Computed values

DFT (r2SCAN) run on Li3Au4Al in I4/mmm finished: absorption cross section per unit volume of a small sphere in water from 400 to 700 nm = 13 μm²/μm³, absorption cross section per unit volume of a small sphere in water from 700 to 1350 nm = 2.7 μm²/μm³
DFT (r2SCAN) run on Hf2MoAl in P4/mmm finished: absorption cross section per unit volume of a small sphere in water from 400 to 700 nm = 9.0 μm²/μm³, absorption cross section per unit volume of a small sphere in water from 700 to 1350 nm = 5.9 μm²/μm³
r²SCAN+rVV10 run on Th2IrBr2 in R-3m finished: absorption cross section per unit volume of a small sphere in water from 400 to 700 nm = 8.4 μm²/μm³, absorption cross section per unit volume of a small sphere in water from 700 to 1350 nm = 11 μm²/μm³
DFT (r2SCAN) run on ScPtZn2 in Fm-3m finished: absorption cross section per unit volume of a small sphere in water from 400 to 700 nm = 20 μm²/μm³, absorption cross section per unit volume of a small sphere in water from 700 to 1350 nm = 8.6 μm²/μm³
DFT (r2SCAN) run on BaCaGa2Al2 in P-3m1 finished: absorption cross section per unit volume of a small sphere in water from 400 to 700 nm = 16 μm²/μm³, absorption cross section per unit volume of a small sphere in water from 700 to 1350 nm = 7.9 μm²/μm³
r²SCAN+U run on AgMn2Cl6 in P-31m finished: absorption cross section per unit volume of a small sphere in water from 400 to 700 nm = 3.5 μm²/μm³, absorption cross section per unit volume of a small sphere in water from 700 to 1350 nm = 13 μm²/μm³
DFT (r2SCAN) run on HfTaNi6 in P-6m2 finished: absorption cross section per unit volume of a small sphere in water from 400 to 700 nm = 9.1 μm²/μm³, absorption cross section per unit volume of a small sphere in water from 700 to 1350 nm = 2.5 μm²/μm³
DFT (r2SCAN) run on LaScAl4 in R-3m finished: absorption cross section per unit volume of a small sphere in water from 400 to 700 nm = 12 μm²/μm³, absorption cross section per unit volume of a small sphere in water from 700 to 1350 nm = 3.8 μm²/μm³
DFT (r2SCAN) run on LaScNi2Si2 in P-3m1 finished: absorption cross section per unit volume of a small sphere in water from 400 to 700 nm = 15 μm²/μm³, absorption cross section per unit volume of a small sphere in water from 700 to 1350 nm = 7.3 μm²/μm³